According to r2SCAN, Au4SnSb (#1) has an unscreened free-electron (Drude) plasma energy of 5.64 eV, a smallest principal value of unscreened ħω_p of 5.39 eV, an energy of the lowest plasmon mode of 10.80 eV, a −ε′/ε″ (633 nm) of 0.57, an αs (opaque sample) of 29 % and a visible light transmittance of a 10 nm film of 20 %.

At the r2SCAN level, chromium diantimonide (#15) shows an average Bader volume of Cr of 14.6 Å³ and an average Bader volume of Sb of 30.9 Å³.

According to r2SCAN, MnCoRu4Sb2 (P4/mmm) (1 + 1 superlattice) has a near-Fermi-level density of states (DOS, window half-width ≈ 0.4 eV) of 0.548 states/eV per atom, an electron spin polarization in an energy window around EF of 59.27 % and a largest atomic spin magnetic moment of 3.697 μ_B.

According to r2SCAN, LaScTeO6 (P-31c) has a distance between the nearest tellurium and oxygen atoms of 1.93 Å, a distance between the nearest scandium and oxygen atoms of 2.11 Å and a distance between the nearest lanthanum and oxygen atoms of 2.46 Å.

According to r2SCAN, Mg6CdZnO8 (P4/mmm) has an electron effective mass mn* (density of states) of 0.34 mₑ, a Nc at 300 K of 5e+18 per cm³, an energy difference between the first and second conduction bands of 3.02 eV, a mh* of 0.65 mₑ, a hole density-of-states effective mass of 1.7 mₑ and an effective density of states at the valence band edge at 300 K of 5.4e+19 per cm³.

According to HISS, palladium incorporated on the rhodium sublattice (PdRh) (next to 4 Mg, 6 Rh and 4 Ti) in MgTi2Rh3 (#123) (site fraction 1/12) has a near-Fermi-level density of states (DOS, window half-width ≈ 0.4 eV) of 0.454 states/eV per atom.

According to r2SCAN, Ti2V2C3 (Cmmm) has an ωln of 38.8 meV and a r2SCAN product λ⟨ω²⟩ of EPC constant and mean square phonon frequency of 696 meV².

At the r2SCAN level, Mn substituting for Rh in RhTeBr (P3m1) (1 in 9) (remark: doubtful: it includes the strain energy of another functional's geometry) shows a substitutional energy of -0.31 eV.

According to r2SCAN, Ta2CrMn8Al (#8) has a C44 of 78.6 GPa, a C55 of 77.2 GPa, a C66 of 93.5 GPa, a C15 of 5.9 GPa, a C25 of -0.3 GPa and a C35 of -0.7 GPa.

At the r2SCAN+rVV10 level, the cubic CdSe(100)/chalcopyrite CuAlTe2(001) interface, coincidence cell 2 shows a work of separation per unit interface area of 1.79 J/m2, a minimum distance across the interface of 2.42 Å and a potential energy step across the interfacial dipole layer of 0.17 eV.

At the r2SCAN+rVV10 level, TiVSe4 (#10) shows a theoretical bandgap of 0.00 eV.

At the r2SCAN level, a neutral calcium monovacancy (VCa) in K2NiF4-type calcium orthogermanate (#139) (Ca-rich conditions) (remark: Another defect let the crystal relax to a form that is 4 meV per atom lower, so the crystal is unstable at 0 K) shows an E_f of 9.07 eV.